DFT results

When Nb2WTe6 (space group C2/m) is calculated with r2SCAN+rVV10, the C46 is 10.6 GPa.

We ran r²SCAN on Sr2YPtO6 (space group P21/c) and found that its C46 is 3.5 GPa.

When cubic Ti3NiAl2C (space group #227) is calculated with r²SCAN, the C11 is 308 GPa, the C12 is 99.1 GPa and the C44 is 123 GPa.

When orthorhombic Mg2Rh2Ge (space group #71) is calculated with r²SCAN, the C11 is 210 GPa, the C12 is 104 GPa, the C13 is 86.0 GPa, the C22 is 231 GPa, the C23 is 59.9 GPa and the C33 is 110 GPa.

We ran r²SCAN on orthorhombic Zr2IrPt (space group #38) and found that its C44 is 23.1 GPa, its C55 is 67.8 GPa and its C66 is 91.9 GPa.

When tetragonal SrNiAgGe (space group #129) is calculated with r²SCAN, the C11 is 86.1 GPa, the C12 is 25.3 GPa, the C13 is 41.7 GPa, the C33 is 64.1 GPa, the C44 is 9.8 GPa and the C66 is 26.5 GPa.

When trigonal Ti3Se2S4 (space group #156) is calculated with r2SCAN+rVV10, the C11 is 138 GPa, the C12 is 29.4 GPa, the C13 is 11.0 GPa, the C33 is 42.1 GPa, the C44 is 13.3 GPa and the C14 is -3.6 GPa.

When cubic VIr7 (space group #225) is calculated with r²SCAN, the C11 is 599 GPa, the C12 is 235 GPa and the C44 is 286 GPa.

When Mg2AlTaN4 (space group Pmn21) is calculated with r²SCAN, the C11 is 285 GPa, the C12 is 111 GPa, the C13 is 105 GPa, the C22 is 266 GPa, the C23 is 109 GPa and the C33 is 187 GPa.

We ran r²SCAN on orthorhombic HfRhPdAu (space group #47) and found that its C44 is 112 GPa, its C55 is 112 GPa and its C66 is 117 GPa.

When orthorhombic SrCo2GaN (space group #63) is calculated with r²SCAN, the C11 is 153 GPa, the C12 is 41.2 GPa, the C13 is 84.3 GPa, the C22 is 193 GPa, the C23 is 45.8 GPa and the C33 is 184 GPa.

We ran r²SCAN on tetragonal Pt5AgP (space group #123) and found that its C11 is 283 GPa, its C12 is 225 GPa, its C13 is 170 GPa, its C33 is 301 GPa, its C44 is 48.3 GPa and its C66 is 119 GPa.